As measured, Ti2Rh (phase not stated) has a Sommerfeld coefficient of 4.74 mJ/(mol K²) (low-temperature specific heat).
Task: estimate the PBEsol+DMFT result for tetragonal Ti2Rh (I4/mmm, No. 139).
Answer: Sommerfeld coefficient 3.690 mJ/(mol K²)

Task: estimate the PBEsol+DMFT result for a sheet of Pd5BiSe2 (I4/mmm) (1 layer).
Answer: Sommerfeld coefficient 9.512 mJ/(mol K²)

Q: What does DFT-r2SCAN give for orthorhombic V4Mn3Ru (Pmmm, No. 47)?
A: The formation energy relative to the convex hull is 8 meV per atom, the cohesive energy per atom is 4.59 eV per atom, the total density of states (TDOS) at EF is 0.53 per eV per atom, the γ_band is 10.00 mJ/(mol K²) and the density ρ is 7.26 g/cm³.

Q: What does DFT-r2SCAN give for Mn2Pd8As (Immm)?
A: The formation energy relative to the convex hull is 63 meV per atom, the cohesive energy per atom is 4.18 eV per atom, the total density of states (TDOS) at EF is 0.32 per eV per atom, the γ_band is 8.1 mJ/(mol K²) and the density ρ is 10.14 g/cm³.

Task: estimate the PBEsol+DMFT result for orthorhombic HfTi2N (Cmc2_1, No. 36).
Answer: Sommerfeld coefficient 5.996 mJ/(mol K²)

Task: estimate the DFT-r2SCAN result for La2GaSi2 (C2/m).
Answer: formation energy relative to the convex hull 36 meV per atom, cohesive energy per atom 4.78 eV per atom, total density of states (TDOS) at EF 0.30 per eV per atom, γ_band 3.55 mJ/(mol K²) and density ρ 5.51 g/cm³

Task: estimate the DFT-r2SCAN result for Sr6GeO8 (Fm-3m).
Answer: vibrational entropy at 50 K 27 J/(mol K), vibrational entropy at 100 K 100 J/(mol K), vibrational entropy at 200 K 253 J/(mol K), vibrational entropy at 298 K 374 J/(mol K), vibrational entropy at 600 K 615 J/(mol K) and vibrational entropy at 1000 K 801 J/(mol K)

Task: estimate the DFT-r2SCAN result for orthorhombic LaTh3S4 (Cmmm, No. 65).
Answer: formation energy relative to the convex hull 12 meV per atom, cohesive energy per atom 6.32 eV per atom, total density of states (TDOS) at EF 0.53 per eV per atom, γ_band 10.00 mJ/(mol K²), density ρ 8.38 g/cm³ and heat of formation with spin-orbit effects included -2.116 eV per atom

Task: estimate the DFT-r2SCAN result for cubic TaCoRuGa (F-43m, No. 216).
Answer: formation energy relative to the convex hull 76 meV per atom, cohesive energy per atom 5.89 eV per atom, total density of states (TDOS) at EF 0.32 per eV per atom, γ_band 3.00 mJ/(mol K²), density ρ 12.26 g/cm³ and heat of formation with spin-orbit effects included -0.438 eV per atom

Task: estimate the PBEsol+DMFT result for trigonal W2MoO6 (P-31m, No. 162).
Answer: Sommerfeld coefficient 15.912 mJ/(mol K²)

Task: estimate the PBEsol+DMFT result for Mo2SSe3 (C2/m).
Answer: Sommerfeld coefficient 5.070 mJ/(mol K²)

Q: What does r2SCAN, harmonic give for cubic Cu3Ta4O12 (Im-3, No. 204)?
A: The upper-to-lower edge frequency ratio of the lowest phonon band gap (r2SCAN, 1 if no gap) is 1, the zero-point energy EZP from r2SCAN phonons is 61.1 meV per atom and the r2SCAN phonon entropy Sph(298 K) is 408 J/(mol K).

Task: estimate the PET-OMat, harmonic, at constant volume, on a structure that the potential relaxed and DFT didn't result for monoclinic Zr5GaBi (Pm, No. 6).
Answer: harmonic vibrational heat capacity at T = 298 K using a machine-learning force field (MLFF) 167.3 J/(mol K)

Q: What does DFT-r2SCAN give for tetragonal VPt8 (I4/mmm, No. 139)?
A: The vibrational entropy at 50 K is 43.2 J/(mol K), the vibrational entropy at 100 K is 133.2 J/(mol K), the vibrational entropy at 200 K is 265.5 J/(mol K), the vibrational entropy at 298 K is 351.0 J/(mol K), the vibrational entropy at 600 K is 504.9 J/(mol K) and the vibrational entropy at 1000 K is 619.2 J/(mol K).

Q: What does PBEsol+DMFT give for trigonal Zn7Rh2 (P-31m, No. 162)?
A: The Sommerfeld coefficient is 18.063 mJ/(mol K²).

Q: What does DFT-r2SCAN give for tetragonal BaPd2O3 (I4_1/amd, No. 141)?
A: The vibrational entropy at 50 K is 19.2 J/(mol K), the vibrational entropy at 100 K is 54.0 J/(mol K), the vibrational entropy at 200 K is 112.2 J/(mol K), the vibrational entropy at 298 K is 156.6 J/(mol K), the vibrational entropy at 600 K is 249.6 J/(mol K) and the vibrational entropy at 1000 K is 323.4 J/(mol K).

Task: estimate the DFT-r2SCAN result for orthorhombic Ca4AuGe3 (Pmm2, No. 25).
Answer: formation energy relative to the convex hull 50 meV per atom, cohesive energy per atom 3.66 eV per atom, total density of states (TDOS) at EF 0.54 per eV per atom, γ_band 10.08 mJ/(mol K²), density ρ 4.76 g/cm³ and heat of formation with spin-orbit effects included -0.741 eV per atom

Q: What does DFT-r2SCAN give for cubic Ca5Pd6Si6 (Im-3m, No. 229)?
A: The formation energy relative to the convex hull is 0.0 meV per atom, the cohesive energy per atom is 4.54 eV per atom, the total density of states (TDOS) at EF is 0.32 per eV per atom, the γ_band is 12.8 mJ/(mol K²) and the density ρ is 5.11 g/cm³.

Q: What does PBEsol+DMFT give for orthorhombic Zr3NiO (Cmcm, No. 63) ((001) biaxial strain, ε = -1%)?
A: The Sommerfeld coefficient is 8.300 mJ/(mol K²).

Task: estimate the PBEsol+DMFT result for tetragonal Ba2Mo2PO5 (P4/mmm, No. 123).
Answer: Sommerfeld coefficient 9.67 mJ/(mol K²)

Task: estimate the PBEsol+DMFT result for orthorhombic Zr3Pt2PdAlIn2 (Amm2, No. 38).
Answer: Sommerfeld coefficient 5.706 mJ/(mol K²)

Q: What does PET-OMAD-S (machine-learned potential) give for monoclinic InGaAlSb3 (Cm, No. 8)?
A: The lowest zone-centre optic mode frequency (negative when imaginary) is 43.35 cm⁻¹, the directionally averaged linear coefficient of thermal expansion (CTE) at 300 K is 4.923 ppm/°C, the thermodynamic Grüneisen parameter γth at 300 K is 0.529, the Cp(300 K) is 142.08 J/(mol K) and the entropy at 298.15 K is 237.06 J/(mol K).

Q: What does DFT-r2SCAN give for Sc3SnN (Cmmm)?
A: The formation energy relative to the convex hull is 35 meV per atom, the cohesive energy per atom is 5.28 eV per atom, the total density of states (TDOS) at EF is 0.48 per eV per atom, the γ_band is 5.70 mJ/(mol K²), the density ρ is 4.94 g/cm³ and the heat of formation with spin-orbit effects included is -1.259 eV per atom.

Q: What does PBEsol+DMFT give for orthorhombic Ti2Cl3Br3 (Amm2, No. 38) ((010) biaxial strain, ε = +1.5%)?
A: The Sommerfeld coefficient is 36.256 mJ/(mol K²).

Q: What does DFT-r2SCAN give for Ag2Zn9In (R-3m)?
A: The formation energy relative to the convex hull is 55 meV per atom, the cohesive energy per atom is 1.76 eV per atom, the total density of states (TDOS) at EF is 0.30 per eV per atom, the γ_band is 8.4 mJ/(mol K²) and the density ρ is 8.05 g/cm³.

Task: estimate the DFT-r2SCAN result for ScZr2NiCu2Ga3 (Amm2).
Answer: formation energy relative to the convex hull 23 meV per atom, cohesive energy per atom 4.61 eV per atom, total density of states (TDOS) at EF 0.66 per eV per atom, γ_band 13.95 mJ/(mol K²) and density ρ 7.20 g/cm³

Q: What does DFT-r2SCAN give for monoclinic Au4ZnAl (C2/c, No. 15)?
A: The formation energy relative to the convex hull is 51 meV per atom, the cohesive energy per atom is 3.33 eV per atom, the total density of states (TDOS) at EF is 0.26 per eV per atom, the γ_band is 3.72 mJ/(mol K²), the density ρ is 14.26 g/cm³ and the heat of formation with spin-orbit effects included is -0.207 eV per atom.

Task: estimate the r2SCAN, harmonic result for monoclinic Cs3ScSe3 (C2/m, No. 12).
Answer: upper-to-lower edge frequency ratio of the lowest phonon band gap (r2SCAN, 1 if no gap) 1.15, zero-point energy EZP from r2SCAN phonons 18.7 meV per atom and r2SCAN phonon entropy Sph(298 K) 354.2 J/(mol K)

Q: What does r2SCAN+rVV10 give for amorphous Si21Te79 (at.%) (remark: a learned potential made the glass)?
A: The phonon entropy Sph (T = 300 K) is 5.45 k_B per atom and the ZPE is 25.3 meV per atom.

Q: What does DFT-r2SCAN give for post-perovskite CaPtO3?
A: The vibrational entropy at 50 K is 4.0 J/(mol K), the vibrational entropy at 100 K is 18.5 J/(mol K), the vibrational entropy at 200 K is 55.0 J/(mol K), the vibrational entropy at 298 K is 88.5 J/(mol K), the vibrational entropy at 600 K is 163.0 J/(mol K) and the vibrational entropy at 1000 K is 223.5 J/(mol K).

Task: estimate the PBEsol+DMFT result for RhAl8 (I4/mmm).
Answer: Sommerfeld coefficient 11.115 mJ/(mol K²)

Task: estimate the DFT-r2SCAN result for orthorhombic CaMgIrSn (Cmc2_1, No. 36).
Answer: formation energy relative to the convex hull 0.0 meV per atom, cohesive energy per atom 4.13 eV per atom, total density of states (TDOS) at EF 0.39 per eV per atom, γ_band 3.68 mJ/(mol K²), density ρ 7.13 g/cm³ and heat of formation with spin-orbit effects included -0.572 eV per atom